ZnSnO (Pm) by r2SCAN+rVV10 => conventional cell volume (30 atoms) 599.7 Å³
Sr$_2$AgO$_4$ (I4/mmm) by r2SCAN+rVV10 => conventional cell volume (Z = 2) 200.3 Å³, volume per atom 14.31 Å³
cubic titanium trialuminide by DFT (r2SCAN) => conventional cell volume (Z = 1) 61.83 Å³, volume per atom 15.46 Å³
Ta$_2$Ir$_5$Si (I4/mmm) by DFT (r2SCAN) => conventional cell volume (64 atoms) 955.5 Å³